According to r²SCAN+U, NaFe2Mo2O8(OH)·H2O (space group #8) has a ⟨μ_spin(Fe)⟩ including induced moments of 4 μ_B.
At the HSE06 level, Ba2AlTaO6 (space group #225) shows a lowest zone-center optical phonon frequency (negative if imaginary) of 138.2 cm^-1.
At the r²SCAN+rVV10 level, the Ag(111)–Ta2O5(100) (B-type pentoxide structure) interface (remark: this method failed a lab check: a work of adhesion's change between two substrates) shows a reversible work per unit area to separate the interface into two free surfaces of 0.630 J m⁻², a W_adh (upper limit 2 × metal surface energy) of 0.629 J m⁻² and a wetting angle θ of 119 deg.
At the PBEsol level, Ti2Ir (space group I4/mcm) shows a mean density of states in a window of roughly ±0.2 eV centred on EF of 1.381 states/eV per atom.
At the r²SCAN+rVV10 level, a film of Cmcm Gd3NbO7(010) on P42/nmc ZrO2(001) shows a work per unit area to separate the interface into two free surfaces of 1.85 J m⁻², a shortest film–substrate distance of 2.10 angstrom and an interface dipole Δ of 0.232 eV.
At the r²SCAN with HSE06 band edges level, Co_Zr in Mg4ZrN4 (space group #2) (growth conditions most conducive to defect formation) shows a defect formation energy at the valence band maximum (q = 0) of 2.06 eV, a defect formation energy at the valence band maximum (q = -1) of 3.70 eV and a defect formation energy at the valence band maximum (q = -2) of 6.33 eV.
According to SevenNet-0 (machine-learned potential), ScAu2Ga7 (space group #139) has a shear modulus (VRH average) of 10.12 GPa, a VRH-averaged elastic modulus E of 28.92 GPa, an elastic modulus C11 of 84.96 GPa, an elastic modulus C12 of 51.70 GPa, an elastic modulus C13 of 65.35 GPa and an elastic modulus C33 of 80.75 GPa.
At the r²SCAN with HSE06 band edges level, W on Nb's site in Ba2GaNbO6 (space group Fm-3m) (remark: further charges may be stable) shows a number of unpaired spins in charge state +1 of 0.00, a number of unpaired spins in charge state 0 of 1, a number of unpaired spins in charge state -1 of 2 and a number of unpaired spins in charge state -2 of 3.
According to r2SCAN, LaNi4B (space group #191) has a N(EF) of 0.40 per eV per atom.
At the vdW-DF-cx level, ZrIrP (space group #62) (remark: doubtful: it includes the strain energy of another functional's geometry) shows an enthalpy of formation of -1.22 eV/atom.
According to r²SCAN+U, BaNi2(AsO4)2 (space group #148) (absolute temperature 300 K) has a frequency at 50% cumulative lattice thermal conductivity for 100 nm grains of 80 cm^-1 and a frequency at 90% cumulative lattice thermal conductivity for 100 nm grains of 215 cm^-1.
At the r²SCAN and r²SCAN+rVV10 level, HgZn2Te3 (space group Cc) shows a static εr of 13.4.
At the r2SCAN level, ZrCr2 (space group #63) shows a Drude plasma frequency of 2.22 eV, a Fermi velocity vF (rms) of 2.12 ×10⁵ m/s, an electrical resistivity times electron MFP of 22.5 ×10⁻¹⁶ Ω m², a smallest principal plasma frequency of 2.10 eV, a maximum plasma frequency of 2.39 eV and a product of bulk resistivity and mean free path (ρ0λ) along the optimal axis of 19.5 ×10⁻¹⁶ Ω m².
At the r2SCAN level, WCrRhIr (space group #47) shows a Cr–Rh nearest-neighbor distance of 2.69 angstrom and a W–Ir nearest-neighbor distance of 2.69 angstrom.
At the r2SCAN level, Cs3Au3Bi2 (space group #12) shows an average volume per atom of 42.7 Å3/atom.
At the rVV10 level, C5H8NO3PS (space group #14) (external pressure of 4.5 GPa) (remark: doubtful) shows an average electron effective mass of 5.86 m_0.
According to HSE06, Ag3AuO2 (space group R-3m) has a calculated band-gap energy of 1.57 eV.
According to r²SCAN+rVV10 with HSE06 band edges, P42/mnm ZnF2(100) on P-4m2 AlInP2(112) [zincblende (110)] has a valence-band edge of the film above that of the substrate of -4.73 eV and a conduction-band edge of the film above that of the substrate of -0.77 eV.
At the r2SCAN level, Ru2Ir3Zn (space group #123) shows a bulk modulus B0 of 293 GPa.
At the r2SCAN level, Bi2Ti2O7 (space group #12) shows a calculated density of 6.48 g/cm³.
According to r2SCAN, Mg5Ir (space group #12) has a real permittivity ε′ at 633 nm of -10 and an ε2 at 633 nm of 18.
According to PBEsol, AuInAg2 (space group #99) (remark: without LO-TO splitting) has a top zone-centre optical mode of 157 cm^-1.
At the r²SCAN+rVV10 level, Cs2MnP2Se6 (space group #14) shows a hole effective mass at 16° from the a axis of 4.0 m_0, a hole eff. mass (b direction) of 6.7 m_0 and a hole effective mass at 16° from the normal to the ab plane of 20 m_0.
At the r2SCAN level, Mg6Pd5Sn (space group Immm) shows an imaginary part of the interband dielectric function at 3 eV of 7.2 and an imaginary part of the interband dielectric function at 5 eV of 4.1.
At the r2SCAN level, LaRh3As (space group I4mm) shows a L* (CIELAB colour) of 78, a color coordinate a* of -1, a CIELAB yellow-blue coordinate b* of 2 and a colour coordinate C* (CIELAB) of 2.
At the r2SCAN level, HfFe2Si2 (space group #139) shows a magnetization M of 0.00 μ_B/atom.
According to r2SCAN, orthorhombic ZnSiO3 pyroxene has an elastic constant C44 of 59.1 GPa, an elastic constant C55 of 53.2 GPa and an elastic constant C66 of 44.2 GPa.
According to r2SCAN, VRh2Pt6 (space group #12) has a rigidity modulus of 107 GPa, an E-modulus of 281 GPa, a transverse contraction ratio of 0.32, a calculated density of 17.9 g/cm³, a bulk modulus of 253 GPa and a universal elastic anisotropy index of 0.38.
At the SCAN+rVV10 level, Y3GaAl2N6 (space group #156) shows an enthalpy of formation of -1.36 eV/atom.
At the r²SCAN+rVV10 with HSE06 band edges level, Zn_i in HgZn3Se4 (space group #31) (growth conditions most conducive to defect formation) shows a defect formation energy at the valence band maximum (q = 0) of 3.26 eV.
At the r2SCAN level, Bi2RuO6 (space group #12) shows an electron effective mass along [010] of 1.4 m_0, an electron effective mass me* at 16° from the (001) normal of 4.2 m_0 and an electron effective mass at 16° from the a axis of 12 m_0.
At the r²SCAN + SOC level, electron carriers in Pb8Zn(BO3)6 (space group #148) shows a Seebeck coefficient S at T = 900 K and doping concentration 1e+18 cm⁻³ of -741 uV/K, a Seebeck coefficient S at T = 900 K and doping concentration 1e+19 cm⁻³ of -542 uV/K, a Seebeck coefficient S at T = 900 K and doping concentration 1e+20 cm⁻³ of -343 uV/K and a Seebeck coefficient S at T = 900 K and doping concentration 1e+21 cm⁻³ of -137 uV/K.